HSE06 gives the sodium aluminum sulfide NaAlS2 in R3m, no. 160 a calculated band gap Eg of 3.42 eV.

r2SCAN gives the Zr-Rh-Al compound ZrRhAl in Pnma, no. 62 a calculated band gap Eg of 0.00 eV.

r²SCAN+D3 gives RbTiO(AsO4) in Pna21 a calculated band gap Eg of 3.61 eV.

r2SCAN gives the chromium selenide Cr2Se3 in P-31c, no. 163 a calculated band gap Eg of 0.00 eV.